CrAsSe3 (Pnma) | r²SCAN+rVV10 | average on-site plus induced spin moment μs per Cr 3 μB
NiMn2O4 (Imma) | DFT-r2SCAN | average on-site plus induced spin moment μs per Ni 1.89 μB